## Cu3Au(111) on SrO-ended SrTiO3(001) (cubic perovskite structure)
r2SCAN+rVV10 results
remark: this method failed a lab check: a work of adhesion's change between two substrates
reversible work per unit area to separate the interface into two free surfaces: 0.80 J/m²
W$_{adh}$ (upper limit 2 × metal surface energy): 0.80 J/m²
wetting angle θ: 120 °

## cubic Al(111)/tetragonal Hf$_5$Te$_4$(110) interface
r2SCAN+rVV10 results
work per unit area to separate the interface into two free surfaces: 1.18 J/m²
shortest distance across the interface: 2.84 angstrom
contact potential difference V$_{CPD}$: 0.573 eV

## cubic SrF$_2$(111)/hexagonal CaAgAs(0001) interface, fit 2
r2SCAN+rVV10 results
work per unit area to separate the interface into two free surfaces: 0.578 J/m²
shortest distance across the interface: 2.36 angstrom
interface dipole (ID): -0.377 eV

## trigonal CaMg$_2$As$_2$(0001)/tetragonal CuGaS$_2$(110) interface
r2SCAN+rVV10 results
work per unit area to separate the interface into two free surfaces: 0.853 J/m²
shortest distance across the interface: 2.37 angstrom
interface dipole (ID): -1.70 eV

## hexagonal GaS(0001)/cubic BeSe(111)A interface
r2SCAN+rVV10 results
work per unit area to separate the interface into two free surfaces: 0.336 J/m²
shortest distance across the interface: 2.60 angstrom
interface dipole (ID): -0.902 eV

## cubic Al(100)/tetragonal Mo$_2$N(001) interface
r2SCAN+rVV10 results
work per unit area to separate the interface into two free surfaces: 2.82 J/m²
shortest distance across the interface: 2.14 angstrom
contact potential difference V$_{CPD}$: 0.63 eV

## rhombohedral SmSI(0001)/rhombohedral Ba$_3$Nb$_2$O$_8$(01-12) interface, fit 2
r2SCAN+rVV10 results
work per unit area to separate the interface into two free surfaces: 0.213 J/m²
shortest distance across the interface: 3.12 angstrom
interface dipole (ID): -0.0138 eV

## hexagonal LaGa$_2$(10-12)/trigonal BaMg$_2$P$_2$(10-11) interface
r2SCAN+rVV10 results
remark: this method failed a lab check: work of separation
work per unit area to separate the interface into two free surfaces: 1.05 J/m²